First-principles data

1. monoclinic N3 Ta5 W1 [Cm, #8]: PBE volume of the unit cell 238.9 Å³, number of atoms in the cell 18
2. trigonal As4 Ca1 Mg5 [P-3m1, #164]: r²SCAN+rVV10 volume of the conventional unit cell (Z = 1) 220.2 Å³
3. orthorhombic Br3 Cl3 Cs2 Pb1 Sn1 [Cmmm, #65]: PET-OMAD-S (machine-learned potential) cell volume V 736.5 Å³, number of atoms in the cell 20
4. Cd4S3Se [C2/m]: PBEsol cell volume V 324.9 Å³, number of formula units Z 2